* C6H9ClCuN2O4 [P-1, No. 2]: r²SCAN+rVV10 shear modulus G 11.1 GPa, elastic modulus (E) 28.5 GPa, Poisson ratio (ν) 0.29, ρ 2.11 g/cm3, K 19.0 GPa, universal elastic anisotropy (AU) 6.8
* SrCaNiZn [R3m, No. 160]: r²SCAN+rVV10 shear modulus G 11.7 GPa, elastic modulus (E) 31.1 GPa, Poisson ratio (ν) 0.32, ρ 3.68 g/cm3, K 27.5 GPa, universal elastic anisotropy (AU) 1.3